Crystal, Space group, Theory, Remark, Result
Mn₃Mg₂STe₄, R3m, DFT (r2SCAN), not the ground state, magnetic moment 15.0 μB per formula unit
Ni3IrSb8, P2/m, DFT (r2SCAN), -, total spin moment 0.00 μB/formula unit
LaCo₂Al₃, P6/mmm, DFT (r2SCAN), -, net moment 0.00 μB/formula unit
LaPt2Si2, I4/mmm, DFT-PBE, -, net magnetic moment 0.00 μB per formula unit
L12 UPb₃, -, optPBE-vdW, not the ground state, net magnetisation per formula unit 2.60 μB
RbAg₂NbSe₄, C2/m, DFT (r2SCAN), -, net moment 0.00 μB/formula unit
Zr₂Rh₂Pb, P4/mbm, DFT-PBEsol, -, magnetic moment per formula unit 0.00 μB
SrI₂, Pnnm, vdW-DF3-opt2, -, total spin moment per formula unit 0.00 μB
LiMgPdGe, F4̄3m, DFT-PBE, -, net magnetic moment 0.00 μB per formula unit
Mg₄(BH₄)(BO₃)₂F, P2₁/c, r²SCAN+rVV10, -, total magnetic moment 0.00 μB/formula unit
Ba₂NiF₆, P3̄m1, rev-vdW-DF2+SOC, other calculations of this phase find no net moment, net magnetic moment 2.00 μB/formula unit
Y₂FeCrO₆, P2₁/c, DFT (r2SCAN), -, magnetic moment 2.0 μB per formula unit